Computed values

r2SCAN meta-GGA run on Ti2Cr3Si (P6_3/mmc) finished: elastic shear modulus = 75 GPa, Young's modulus (Y) = 200 GPa
r2SCAN meta-GGA run on gallium orthovanadate (P-1) finished: elastic shear modulus = 83 GPa, Young's modulus (Y) = 213 GPa
r2SCAN meta-GGA run on Ti2Nb2Co (I4/mmm) finished: elastic shear modulus = 52.3 GPa, Young's modulus (Y) = 140 GPa, Poisson ratio (ν) = 0.34, theoretical density = 7.11 g/cm^3, bulk modulus of elasticity = 149 GPa, universal anisotropy index (5G_V/G_R + K_V/K_R − 6) = 0.01
r2SCAN meta-GGA run on Mg4VN4 (P-1) finished: elastic shear modulus = 74.6 GPa, Young's modulus (Y) = 189 GPa, Poisson ratio (ν) = 0.27, theoretical density = 3.27 g/cm^3, bulk modulus of elasticity = 134 GPa, universal anisotropy index (5G_V/G_R + K_V/K_R − 6) = 0.58
r2SCAN+rVV10 run on La5Sb3 (P6_3/mcm) finished: elastic shear modulus = 31.0 GPa, Young's modulus (Y) = 78.7 GPa, Poisson ratio (ν) = 0.27, theoretical density = 6.73 g/cm^3, bulk modulus of elasticity = 56.1 GPa, universal anisotropy index (5G_V/G_R + K_V/K_R − 6) = 0.07
r2SCAN meta-GGA run on YHfAs2 (R-3m) finished: elastic shear modulus = 67.5 GPa, Young's modulus (Y) = 167 GPa, Poisson ratio (ν) = 0.24, theoretical density = 7.92 g/cm^3, bulk modulus of elasticity = 106 GPa, universal anisotropy index (5G_V/G_R + K_V/K_R − 6) = 0.92
r2SCAN meta-GGA run on PdAu4In2 (Cmmm) finished: elastic shear modulus = 24.9 GPa, Young's modulus (Y) = 69.8 GPa, Poisson ratio (ν) = 0.40, theoretical density = 13.8 g/cm^3, bulk modulus of elasticity = 117 GPa, universal anisotropy index (5G_V/G_R + K_V/K_R − 6) = 0.43
r2SCAN meta-GGA run on Y4MgZn2Ga (R-3m) finished: elastic shear modulus = 35.0 GPa, Young's modulus (Y) = 88.1 GPa, Poisson ratio (ν) = 0.26, theoretical density = 5.06 g/cm^3, bulk modulus of elasticity = 60.3 GPa, universal anisotropy index (5G_V/G_R + K_V/K_R − 6) = 0.55
r2SCAN+rVV10 run on La4C9 (R3c) finished: elastic shear modulus = 44 GPa, Young's modulus (Y) = 116 GPa
r2SCAN+rVV10 run on La4RhSe3 (Cmmm) finished: elastic shear modulus = 30.5 GPa, Young's modulus (Y) = 79.4 GPa, Poisson ratio (ν) = 0.30, theoretical density = 6.62 g/cm^3, bulk modulus of elasticity = 65.3 GPa, universal anisotropy index (5G_V/G_R + K_V/K_R − 6) = 0.71
r2SCAN+U run on Li2Co(SO4)2 (P21/c) finished: elastic shear modulus = 30.5 GPa, Young's modulus (Y) = 77.1 GPa, Poisson ratio (ν) = 0.26, theoretical density = 2.93 g/cm^3, bulk modulus of elasticity = 53.6 GPa, universal anisotropy index (5G_V/G_R + K_V/K_R − 6) = 0.22
r2SCAN meta-GGA run on Rb2Pd3US6 (Fmmm) finished: elastic shear modulus = 11.2 GPa, Young's modulus (Y) = 29.9 GPa, Poisson ratio (ν) = 0.33, theoretical density = 5.01 g/cm^3, bulk modulus of elasticity = 26.8 GPa, universal anisotropy index (5G_V/G_R + K_V/K_R − 6) = 1.1
r2SCAN meta-GGA run on Ta2Co3Ge (P6_3/mmc) finished: elastic shear modulus = 109 GPa, Young's modulus (Y) = 280 GPa, Poisson ratio (ν) = 0.29, theoretical density = 13.1 g/cm^3, bulk modulus of elasticity = 220 GPa, universal anisotropy index (5G_V/G_R + K_V/K_R − 6) = 0.24
r2SCAN meta-GGA run on NaLiGe4O9 (Pca2_1) finished: elastic shear modulus = 50.2 GPa, Young's modulus (Y) = 129 GPa, Poisson ratio (ν) = 0.28, theoretical density = 4.43 g/cm^3, bulk modulus of elasticity = 97.3 GPa, universal anisotropy index (5G_V/G_R + K_V/K_R − 6) = 0.09
r2SCAN meta-GGA run on Ca2Pt6P (C2/m) finished: elastic shear modulus = 50.5 GPa, Young's modulus (Y) = 137 GPa, Poisson ratio (ν) = 0.36, theoretical density = 13.6 g/cm^3, bulk modulus of elasticity = 159 GPa, universal anisotropy index (5G_V/G_R + K_V/K_R − 6) = 0.84
r2SCAN meta-GGA run on LaPd5In2 (I4/mmm) finished: elastic shear modulus = 39 GPa, Young's modulus (Y) = 105 GPa